We ran PBEsol on ZrSi$_5$Ge$_6$ (P3m1) and found that its unit cell volume is 269.2 Å³ and its number of formula units Z is 1.
When NpZr$_3$N$_6$ (R$\bar{3}$) is calculated with r²SCAN, the volume of the conventional unit cell (hexagonal axes) is 805.2 Å³ and the number of atoms in the cell is 60.